Calculations on Y3PtAg2 (P-3m1) with the Boltzmann equation for a metal (r2SCAN, scaled by Ziman's formula, with PBEsol's spin-orbit correction) yield a Ziman resistivity ρe-ph at T = 77 K of 5.01 micro-ohm cm.